Formula & Symmetry & Functional & Volume of the unit cell [Å³] & Number of atoms in the cell & Volume per atom [Å³] \\
\hline
Ga$_{2}$GeO$_{5}$ & #63 & DFT (PBEsol) & 346.1 & 32 & 10.82 \\